Task: estimate the HSE result for a Fe substitutional on Si (Fe(Si)) in melt-quenched amorphous Hf16.67Si16.67O66.67 (remark: this method failed its lab check; a learned potential made the glass).
Answer: site-to-site standard deviation of the ε(+1/0) transition level relative to the valence band maximum 0.64 eV, site-to-site standard deviation of the ε(0/-1) transition level relative to the valence band maximum 0.27 eV, site-to-site standard deviation of the ε(-1/-2) transition level relative to the valence band maximum 0.36 eV, site-to-site standard deviation of the ε(-2/-3) transition level relative to the valence band maximum 0.34 eV and site-to-site standard deviation of the ε(+1/-1) transition level relative to the valence band maximum 0.21 eV

Q: What does HSE give for a Ta dopant on a Ga site (TaGa) in non-crystalline O0.5714In0.1429Ga0.1429Zn0.1429 (remark: this method failed its lab check; a learned potential made the glass; often metastable)?
A: The site-to-site standard deviation of the ε(+2/0) transition level relative to the valence band maximum is 0.15 eV.

Task: estimate the HSE result for a Mo substitutional on Sn (Mo(Sn)) in melt-quenched amorphous Sn33.33O66.67 (remark: this method failed its lab check; a learned potential made the glass; often metastable).
Answer: site-to-site standard deviation of the ε(+1/0) transition level relative to the valence band maximum 0.32 eV

Q: What does HSE give for holes trapped by the film itself in melt-quenched amorphous Al42.86O42.86N14.29 (remark: this method failed its lab check in oxides; a learned potential made the glass)?
A: The site-to-site standard deviation of the ε(+2/+1) transition level relative to the valence band maximum is 0.56 eV, the site-to-site standard deviation of the ε(+1/0) transition level relative to the valence band maximum is 0.38 eV and the site-to-site standard deviation of the ε(+2/0) transition level relative to the valence band maximum is 0.41 eV.